formula & symmetry & method & result \\
\hline
B$_{6}$C & R-3m & vdW-DF-C09 & unit cell volume (hexagonal axes, 42 atoms) 329.4 Å³ \\
Cs$_{3}$AgAuI$_{5}$ & Cc & DFT (r2SCAN) & unit cell volume 1818 Å³; number of formula units Z 4 \\
lithium hexafluorozirconate & P-31m & hybrid DFT (HSE06) & unit cell volume 100.5 Å³; number of formula units Z 1; volume per atom 11.17 Å³ \\
AgBi2CuSe4 & Pmn21 & r2SCAN+rVV10 & cell volume 457.8 Å³; number of formula units Z 2 \\
Cs5AuO2Te & P4/mmm & DFT (r2SCAN) & volume of the unit cell (Z = 1) 351.4 Å³ \\
Rb$_{3}$ScNb$_{2}$O$_{8}$ & P-3m1 & DFT (r2SCAN) & cell volume 247.0 Å³; number of atoms in the cell 14; volume per atom 17.64 Å³ \\
LiYTe$_{2}$ & P3m1 & DFT-PBEsol & cell volume (Z = 1) 121.0 Å³ \\
dimorphite (tetraarsenic trisulfide) & Pnma & revPBE+D3 & unit cell volume 642.0 Å³; number of formula units Z 4 \\
KSn2 & Fd-3m & PBE+D3(BJ) & unit cell volume (24 atoms) 733.8 Å³ \\
Mg$_{2}$LaPd$_{2}$ & I4/mmm & PET-OMat-S (machine-learned potential) & unit cell volume (10 atoms) 218.2 Å³ \\
Ti$_{2}$Be$_{2}$C$_{3}$ & P6$_{3}$/mmc & DFT (r2SCAN) & volume of the conventional unit cell (14 atoms) 124.5 Å³ \\
Rh$_{3}$PtAl$_{4}$ & Pmmm & N12 & conventional cell volume 107.5 Å³; number of formula units Z 1 \\
HfTiSi$_{2}$ & P2$_{1}$/m & MACE-MPA-0 (machine-learned potential) & volume of the conventional unit cell 128.1 Å³; number of formula units Z 2 \\
Y$_{3}$Zr & Pm-3m & hybrid DFT (HSE06) & unit cell volume (Z = 1) 119.9 Å³; volume per atom 29.98 Å³ \\
YTi$_{2}$Si$_{2}$ & P-3m1 & PET-OMat-S (machine-learned potential) & cell volume 104.3 Å³; number of atoms in the cell 5 \\
TaMo$_{4}$N$_{5}$ & Amm2 & OFR2 & unit cell volume (20 atoms) 203.7 Å³ \\
Ge$_{3}$Se$_{2}$ & P-3m1 & r2SCAN+rVV10 & cell volume 123.5 Å³; number of formula units Z 1 \\
La$_{4}$PdAg$_{3}$ & Pmm2 & DFT (r2SCAN) & unit-cell volume 224.1 Å³; number of atoms in the cell 8 \\
CdBeZn2S4 & R3m & PET-OMat-S (machine-learned potential) & conventional cell volume (hexagonal axes, Z = 3) 482.6 Å³; volume per atom 20.11 Å³ \\
Re$_{2}$GaAl & P4mm & DFT (r2SCAN) & unit cell volume (4 atoms) 56.52 Å³ \\
L12 Ni$_{3}$Ga & - & DFT (r2SCAN) & unit-cell volume (4 atoms) 44.32 Å³ \\
Na$_{2}$NiSiO$_{4}$ & Pc & PBE+U & volume of the conventional unit cell 208.2 Å³; number of atoms in the cell 16 \\
ZnN6 & C2 & DFT-PBEsol & conventional cell volume (28 atoms) 392.0 Å³ \\
SrCaNI & P-3m1 & DFT-PBEsol & volume of the unit cell (8 atoms) 191.6 Å³; volume per atom 23.95 Å³ \\
Ba2AuBi & Fm-3m & DFT (r2SCAN) & volume of the unit cell (16 atoms) 582.9 Å³ \\
14H-silicon carbide & P3m1 & PET-OMAD-S (machine-learned potential) & volume of the conventional unit cell (Z = 14) 289.8 Å³ \\
HfNb$_{6}$C$_{2}$N$_{5}$ & Imm2 & DFT (r2SCAN) & cell volume V 309.8 Å³; number of formula units Z 2 \\
Al1 Ga2 In1 S6 & Cm & PET-OMat-S (machine-learned potential) & cell volume V 417.0 Å³; number of atoms in the cell 20; volume per atom 20.85 Å³ \\
barium titanium sulfide & Pm-3m & DFT-PBEsol & unit cell volume 108.3 Å³; number of atoms in the cell 5 \\
molybdenum & - & DFT (r2SCAN) & cell volume (2 atoms) 31.28 Å³ \\
Hf3Pd2Cu & P4/mmm & DFT (r2SCAN) & unit cell volume (6 atoms) 105.6 Å³; volume per atom 17.60 Å³ \\
GaAlNSb & Cc & DFT-PBEsol & conventional cell volume 284.1 Å³; number of atoms in the cell 16 \\